DFT results

According to r²SCAN, Ca$_4$La$_4$IrRu [I4/mmm] (+0.5% biaxial strain in the (001) plane) has a theoretical band-gap energy of 0.00 eV. At the HSE06 level, YIrPdGe$_2$ [I-4m2] shows a theoretical band-gap energy of 0.00 eV. At the HSE06 level, Mg2LaInSi [I4mm] shows a theoretical band-gap energy of 0.00 eV. At the HSE06 level, LiMnN$_2$ [I-42d] shows a theoretical band-gap energy of 0.26 eV.